First-principles data

compound; space group; method; elastic constant C33 [GPa]; elastic constant C44 [GPa]; elastic constant C66 [GPa]
α-BeH2; Ibam, No. 72; vdW-DF3-opt2; 92.9; 33.7; 24.3